DFT results

triclinic barium strontium tin sulfide (BaSr3SnS5) [P1, no. 1]
functional: a learned potential, harmonic, at constant volume, on a structure that the potential relaxed and DFT didn't
harmonic heat capacity at 298 K by a learned potential: 237 J/(mol K)

monoclinic Pd-Cu-Au compound Pd2Cu2Au [C2/m, no. 12]
functional: DFT-r2SCAN
E above hull: 26 meV per atom
cohesion energy: 3.99 eV per atom
Fermi-level density of states: 0.30 per eV per atom
bare electronic specific heat coefficient γ: 3.55 mJ/(mol K²)
ρ_calc: 12.6 g/cm3
formation energy E_f calculated with spin–orbit coupling (SOC): -0.117 eV per atom

monoclinic Mn3FeAsP3 [Pm, no. 6]
functional: DFT-r2SCAN
E above hull: 64 meV per atom
cohesion energy: 3.86 eV per atom
Fermi-level density of states: 0.44 per eV per atom
bare electronic specific heat coefficient γ: 8.32 mJ/(mol K²)
ρ_calc: 6.26 g/cm3

hexagonal zirconium iridium antimonide (Zr6IrSb2) [P-62m, no. 189]
functional: DFT-r2SCAN
E above hull: 0.0 meV per atom
cohesion energy: 5.94 eV per atom
Fermi-level density of states: 0.62 per eV per atom
bare electronic specific heat coefficient γ: 13.14 mJ/(mol K²)
ρ_calc: 8.30 g/cm3
formation energy E_f calculated with spin–orbit coupling (SOC): -0.788 eV per atom

C15 ZrW2
functional: DFT-r2SCAN
CV,m at 50 K: 18.9 J/(mol K)
CV,m at 100 K: 48.9 J/(mol K)
CV,m at 200 K: 66.6 J/(mol K)
CV,m at 298 K: 71.1 J/(mol K)
CV,m at 600 K: 73.8 J/(mol K)
CV,m at 1000 K: 74.4 J/(mol K)

tetragonal Ta-Ir-Pd compound TaIr2Pd [P4/mmm, no. 123]
functional: DFT-r2SCAN
E above hull: 105 meV per atom
cohesion energy: 7.13 eV per atom
Fermi-level density of states: 0.67 per eV per atom
bare electronic specific heat coefficient γ: 6.28 mJ/(mol K²)
ρ_calc: 18.67 g/cm3
formation energy E_f calculated with spin–orbit coupling (SOC): -0.558 eV per atom

monoclinic vanadium tin selenide (VSnSe4) [P2/m, no. 10]
functional: PBEsol+DMFT
electronic specific heat coefficient: 22.170 mJ/(mol K²)

MgCd2S3 [P-3m1]
functional: PET-OMAD-S (machine-learned potential)
entropy S at T = 298.15 K: 207.48 J/(mol K)